Simulation summary

| Compound | Symmetry | Case | Theory | Minimum optical phonon frequency ω_min at the Γ point (imaginary modes negative) [1/cm] |
|---|---|---|---|---|
| magnesium metastannate | P21/m | +3% equibiaxial strain in (001) | rVV10 | 87.74 |